Calculated properties

At the r2SCAN level, Ag4PoSe (space group Amm2) shows a 4d-projected local density of states at the Fermi level per eV per silver atom of 0.004, a 6p-projected local density of states at the Fermi level per eV per polonium atom of 0.030 and a 4p-projected local density of states at the Fermi level per eV per selenium atom of 0.027.

At the r2SCAN level, Sc3FeAu2 (space group P4/mmm) shows a 3d-projected local density of states at the Fermi level per eV per scandium atom of 0.64, a 3d-projected local density of states at the Fermi level per eV per iron atom of 1.44 and a 5d-projected local density of states at the Fermi level per eV per gold atom of 0.083.